crystal & symmetry & system & experiment & method & formation energy [eV per atom] \\
\hline
VBr3 & C2/m & - & VBr3 (R-3): formation enthalpy = -107 kcal/mol, or -1.16 eV/atom (298 K) & r2SCAN+U & -1.05 \\
Nd1 Ni1 Sb1 & P6$_3$/mmc & - & - & DFT (PBE) & -0.82 \\
magnesium cyanamide & R$\bar{3}$m & - & formation enthalpy = -60.3 kcal/mol (298 K) & hybrid DFT (HSE06) & -0.63 \\
antifluorite magnesium stannide & - & - & formation enthalpy = -80.5 kJ/mol (CaF2 type (C1), 298 K) & MACE-MPA-0 (machine-learned potential) & -0.19 \\
As1 Nb1 Si1 & P4/nmm & - & - & r2SCAN+rVV10 & -0.67 \\
zirconium monobromide & R$\bar{3}$m & - & - & rev-vdW-DF2 & -1.04 \\
Bi2 Pd2 Sb1 & R3m & - & - & DFT (r2SCAN) & -0.26 \\
As1 K2 Na1 & Cmcm & - & - & hybrid DFT (HSE06) & -0.37 \\
B2 Co1 F2 O3 & R3 & - & - & r2SCAN+U+rVV10 & -2.47 \\
Ca1 F5 La1 & P4/mmm & - & - & DFT (r2SCAN) & -4.32 \\
P1 Ru1 Sc1 & Pnma & - & - & DFT (r2SCAN) & -1.23 \\
Cu2 Ge2 H1 Rh4 & C2 & nonmagnetic calculation & - & DFT (r2SCAN) & -0.26 \\
Cu1 N1 Sc3 & Pm$\bar{3}$m & - & - & r2SCAN+rVV10 & -0.94 \\
SnO2 & P-3m1 & - & SnO2 (tetragonal, P42/mnm): formation enthalpy = -577.63 kJ/mol (298 K) & r2SCAN+rVV10 & -1.71 \\
Gd3CON & P3m1 & - & - & DFT (r2SCAN) & -1.78 \\
C1 N2 Nb2 Ta1 & P$\bar{6}$m2 & - & - & DFT (r2SCAN) & -1.01 \\